{"formula": "CuMg2O3", "sg": "C2/m", "xc": "DFT-r2SCAN", "lattice vibrational free energy at 50 K [meV atom⁻¹]": 67, "lattice vibrational free energy at 100 K [meV atom⁻¹]": 66, "lattice vibrational free energy at 200 K [meV atom⁻¹]": 59, "lattice vibrational free energy at 298 K [meV atom⁻¹]": 46, "lattice vibrational free energy at 600 K [meV atom⁻¹]": -32, "lattice vibrational free energy at 1000 K [meV atom⁻¹]": -191}
{"formula": "platinum(111) coating on lithium oxide (111) (antifluorite structure)", "xc": "r²SCAN+rVV10", "remark": "this method failed a lab check: a work of adhesion's change between two substrates", "interfacial cleavage energy [J/m²]": 0.86, "Wad (capped at 2γ_metal) [J/m²]": 0.86, "angle of contact [degrees]": 126}
{"formula": "Li3Eu2NbN4", "sg": "C2/c", "xc": "DFT-r2SCAN", "Nb NQCC (absolute value) [MHz]": 40.8, "Nb NQR frequency ν_NQR (highest line) [MHz]": 6.78}
{"formula": "BaAlIO6", "sg": "P312", "xc": "r²SCAN + spin-orbit coupling", "valence-band spin-splitting energy [meV]": 28, "conduction-electron spin splitting [meV]": 0.00}
{"formula": "Pnma dicalcium silicide (100)/P42/mnm tin dioxide (110) stack", "xc": "r²SCAN+rVV10", "work of separation (WoS) [J/m²]": 1.83, "closest atomic contact across the interface [Å]": 2.22, "interface dipole Δ [eV]": -3.27}
{"formula": "LaPtZn4", "sg": "Pmma", "xc": "DFT-r2SCAN", "electron occupation of the 5d subshell per lanthanum atom": 2.8, "normalized first moment of the occupied La 5d projected density of states about EF [eV]": -2.08, "electron occupation of the 4f subshell per lanthanum atom": 0.2, "normalized first moment of the occupied La 4f projected density of states about EF [eV]": -1.56, "electron occupation of the 5d subshell per platinum atom": 9.2, "normalized first moment of the occupied Pt 5d projected density of states about EF [eV]": -3.70}
{"formula": "silicon aluminum germanium zinc oxide glass (Al/(Si+Al+Ge+Zn) = 0.21, Ge/(Si+Al+Ge+Zn) = 0.15, Zn/(Si+Al+Ge+Zn) = 0.15)", "xc": "r²SCAN with HSE06's shift", "remark": "a learned potential made the glass", "computed Tauc gap energy ET [eV]": 5.120, "n (λ = 633 nm)": 1.528}
{"formula": "NaHgAuS2", "sg": "Pccm", "xc": "r²SCAN+rVV10", "formation energy from the elements [eV/atom]": -0.49}
{"formula": "LaIr2/InGaP2(110) interface", "xc": "DFT-r2SCAN", "energy per unit interface area [J/m²]": -0.02}
{"formula": "Y2Hf2O5S2", "sg": "I4/mmm", "xc": "DFT-r2SCAN", "pressure coefficient dω/dp of the highest optical phonon [cm-1/GPa]": 7.6, "γi of the highest-frequency mode": 1.24, "lowest mode Grüneisen constant from 50 cm-1 upwards": -2.63, "bulk modulus (K) [GPa]": 142}
{"formula": "Rb2Ta3S6", "sg": "Cmc21", "xc": "DFT-r2SCAN", "mean Bader atomic volume of rubidium [Å³]": 26.9, "mean Bader atomic volume of tantalum [Å³]": 13.4, "mean Bader atomic volume of sulfur [Å³]": 24.9}
{"formula": "Al4GaNP4", "sg": "Imm2", "case": "+2% uniaxial strain along [001], other dimensions held", "xc": "DFT-r2SCAN", "me* [m0]": 0.23}